Simulation summary

compound & space group & experiment & method & result \\
\hline
RbLiBi$_2$Mo$_4$O$_{16}$ & C2/c & - & r²SCAN shifted to the HSE06 gap with spin–orbit coupling & refractive index at long wavelengths 2.22; electronic permittivity 4.93; refractive index at 589 nm 2.31; birefringence at long wavelengths 0.065; birefringence at 589 nm 0.083; Abbe number 17 \\
NiP5O14 & P21/c & - & r²SCAN+U shifted to the HSE06 gap & refractive index at long wavelengths 2.15; electronic permittivity 4.62; refractive index at 589 nm 1.46; birefringence at long wavelengths 0.558; birefringence at 589 nm 0.305; onset of direct absorption at 1 per μm 0.89 eV \\
potassium silver zinc fluoride (KAg$_2$ZnF$_5$) & Immm & - & r²SCAN shifted to the HSE06 gap & refractive index at long wavelengths 1.60; electronic permittivity 2.56; refractive index at 589 nm 1.62; birefringence at long wavelengths 0.014; birefringence at 589 nm 0.015; Abbe number 48 \\
C$_7$H$_4$O$_2$ClF & P$\bar{1}$ & - & r²SCAN+rVV10 shifted to the HSE06 gap & refractive index at long wavelengths 1.80; electronic permittivity 3.26; refractive index at 589 nm 1.86; birefringence at long wavelengths 0.492; birefringence at 589 nm 0.554; Abbe number 20 \\
Tl$_2$Ge$_2$S$_5$ & C2/c & - & r²SCAN+rVV10 shifted to the HSE06 gap & refractive index at long wavelengths 2.49; electronic permittivity 6.21; refractive index at 589 nm 2.67; birefringence at long wavelengths 0.023; birefringence at 589 nm 0.036; Abbe number 10 \\
RbNa2Cu3P2 & R-3m & - & r²SCAN shifted to the HSE06 gap & refractive index at long wavelengths 2.95; electronic permittivity 8.68; refractive index at 589 nm 3.97; birefringence at long wavelengths 0.443; birefringence at 589 nm 1.392; onset of direct absorption at 1 per μm 1.33 eV \\
PbAcO$_2$Br & I4mm & - & r²SCAN+rVV10 shifted to the HSE06 gap & refractive index at long wavelengths 2.13; electronic permittivity 4.55; refractive index at 589 nm 2.20; birefringence at long wavelengths 0.050; birefringence at 589 nm 0.049; Abbe number 23 \\
La3NpO4Cl4 & P4mm & - & r²SCAN shifted to the HSE06 gap & refractive index at long wavelengths 1.97; electronic permittivity 3.88; refractive index at 589 nm 2.01; birefringence at long wavelengths 0.056; birefringence at 589 nm 0.075; Abbe number 28 \\
CaVSi4O10 & P4/ncc & - & r²SCAN+U shifted to the HSE06 gap & refractive index at long wavelengths 1.61; electronic permittivity 2.60; refractive index at 589 nm 1.63; birefringence at long wavelengths 0.019; birefringence at 589 nm 0.024; Abbe number 54 \\
InAlSb2 & I-42d & - & r²SCAN+rVV10 shifted to the HSE06 gap & refractive index at long wavelengths 3.39; electronic permittivity 11.5; refractive index at 589 nm 4.37; birefringence at long wavelengths 0.031; birefringence at 589 nm 0.043; onset of direct absorption at 1 per μm 1.40 eV \\
Cs$_2$PuI$_4$Cl$_2$ & C2/m & - & r²SCAN+rVV10 shifted to the HSE06 gap & refractive index at long wavelengths 2.02; electronic permittivity 4.09; refractive index at 589 nm 2.19; birefringence at long wavelengths 0.186; birefringence at 589 nm 0.638; onset of direct absorption at 1 per μm 1.83 eV \\
CsLi2SeBr & I4mm & - & r²SCAN+rVV10 shifted to the HSE06 gap & refractive index at long wavelengths 1.88; electronic permittivity 3.54; refractive index at 589 nm 1.94; birefringence at long wavelengths 0.006; birefringence at 589 nm 0.010; Abbe number 23 \\
Tl3ScPu2S6 & C2/m & - & r²SCAN+rVV10 shifted to the HSE06 gap & refractive index at long wavelengths 2.61; electronic permittivity 6.83; refractive index at 589 nm 2.86; birefringence at long wavelengths 0.061; birefringence at 589 nm 0.174; onset of direct absorption at 1 per μm 2.23 eV \\
LiUBrF$_4$ & C2/m & - & r²SCAN+U shifted to the HSE06 gap & refractive index at long wavelengths 1.65; electronic permittivity 2.73; refractive index at 589 nm 1.68; birefringence at long wavelengths 0.148; birefringence at 589 nm 0.168; Abbe number 31 \\
C$_{11}$H$_{11}$NO$_2$ & P2$_1$/m & - & r²SCAN+rVV10 shifted to the HSE06 gap & refractive index at long wavelengths 1.76; electronic permittivity 3.10; refractive index at 589 nm 1.81; birefringence at long wavelengths 0.421; birefringence at 589 nm 0.496; Abbe number 20 \\
GdCl$_2$F & C2/c & - & r²SCAN shifted to the HSE06 gap & refractive index at long wavelengths 1.75; electronic permittivity 3.06; refractive index at 589 nm 1.77; birefringence at long wavelengths 0.057; birefringence at 589 nm 0.060; Abbe number 58 \\
Cs2Ni2PtSe4 & Fmmm & - & r²SCAN+rVV10 shifted to the HSE06 gap & refractive index at long wavelengths 2.62; electronic permittivity 6.85; refractive index at 589 nm 3.28; birefringence at long wavelengths 0.166; birefringence at 589 nm 0.602; onset of direct absorption at 1 per μm 2.09 eV \\
C$_{15}$H$_{14}$Cl$_2$CuN$_6$O$_2$ & P$\bar{1}$ & - & r²SCAN+rVV10 shifted to the HSE06 gap & refractive index at long wavelengths 1.75; electronic permittivity 3.07; refractive index at 589 nm 1.79; birefringence at long wavelengths 0.218; birefringence at 589 nm 0.228; Abbe number 26 \\
zirconium vanadium bromide (ZrVBr$_6$) & P$\bar{3}$1m & - & r²SCAN+U+rVV10 shifted to the HSE06 gap & refractive index at long wavelengths 2.09; electronic permittivity 4.36; refractive index at 589 nm 2.26; birefringence at long wavelengths 0.263; birefringence at 589 nm 0.506; onset of direct absorption at 1 per μm 2.50 eV \\
PuH$_2$I$_3$ & P$\bar{1}$ & - & r²SCAN+rVV10 shifted to the HSE06 gap & refractive index at long wavelengths 1.91; electronic permittivity 3.63; refractive index at 589 nm 1.98; birefringence at long wavelengths 0.179; birefringence at 589 nm 0.247; onset of direct absorption at 1 per μm 2.81 eV \\
calcium titanium oxide (Ca$_3$Ti$_2$O$_7$) & Cmcm & Ca3Ti2O7 (Cmc21): refractive index = 2.16 (at 589 nm, along c) & r²SCAN shifted to the HSE06 gap & refractive index at long wavelengths 2.12; electronic permittivity 4.49; refractive index at 589 nm 2.19; birefringence at long wavelengths 0.047; birefringence at 589 nm 0.050; Abbe number 22 \\
calcium titanium oxide (CaTi$_2$O$_5$) & Pbam & - & r²SCAN shifted to the HSE06 gap & refractive index at long wavelengths 2.12; electronic permittivity 4.51; refractive index at 589 nm 2.19; birefringence at long wavelengths 0.163; birefringence at 589 nm 0.188; Abbe number 25 \\
lead osmium fluoride (PbOsF$_6$) & P$\bar{1}$ & - & r²SCAN shifted to the HSE06 gap & refractive index at long wavelengths 1.71; electronic permittivity 2.92; refractive index at 589 nm 1.76; birefringence at long wavelengths 0.071; birefringence at 589 nm 0.112; onset of direct absorption at 1 per μm 2.37 eV \\
ZnInGaTe$_3$S & P1 & - & r²SCAN+rVV10 shifted to the HSE06 gap & refractive index at long wavelengths 2.82; electronic permittivity 7.94; refractive index at 589 nm 3.29; birefringence at long wavelengths 0.089; birefringence at 589 nm 0.322; onset of direct absorption at 1 per μm 2.03 eV \\